Calculated properties

compound  symmetry  functional  result
NbTa₂  No. 12  DFT (r2SCAN)  unit cell volume (6 atoms) 108.3 Å³; volume per atom 18.05 Å³
SnSr₂BaN  No. 123  r2SCAN+rVV10  unit cell volume (5 atoms) 148.7 Å³
AgZrHf  No. 107  DFT (PBEsol)  unit cell volume (6 atoms) 121.2 Å³
TaRuO₄  No. 65  SevenNet-l3i5 (machine-learned potential)  unit cell volume (Z = 2) 137.0 Å³; volume per atom 11.42 Å³